Calculated properties

DFT (r2SCAN) predicts that Au6 Cu1 Mg5 (space group Immm) has a L* of 93, a redness (a*) of -1, a b* of 2 and a CIELAB chroma C* of 2.

r2SCAN+rVV10 gives Sb2 Yb1 Zn2 (space group P-3m1) a L* of 71, a redness (a*) of -2, a b* of -5 and a CIELAB chroma C* of 5.

DFT (r2SCAN) predicts that MgMnGe (space group P4/nmm) has a L* of 76, a redness (a*) of -4, a b* of 2 and a CIELAB chroma C* of 5.

DFT (r2SCAN) gives Fe1 Ga1 Ru2 (space group Fm-3m) a L* of 82, a redness (a*) of 3, a b* of -2 and a CIELAB chroma C* of 4.

r2SCAN+rVV10 gives Ba4 Bi5 Ge2 (space group P2/m) a L* of 74, a redness (a*) of -2, a b* of -2 and a CIELAB chroma C* of 3.

DFT (r2SCAN) predicts that Ag2 Ba3 Pd2 Zn4 (space group P-3m1) has a L* of 80, a redness (a*) of 1, a b* of 3 and a CIELAB chroma C* of 3.

DFT (r2SCAN) predicts that Fe5 W1 (space group F-43m) has a L* of 81, a redness (a*) of 1, a b* of 5 and a CIELAB chroma C* of 5.

DFT (r2SCAN) gives Co4 Mn2 Zn3 (space group P-3m1) a L* of 75, a redness (a*) of -1, a b* of -3 and a CIELAB chroma C* of 3.